Computed values

DFT (r2SCAN) gives the (001) surface of Y6In3O (space group Cmc21) (remark: on the In side of (001), next to Y) a r²SCAN barrier height ΔE‡ for dissociating adsorbed N$_{2}$ of 0.92 eV.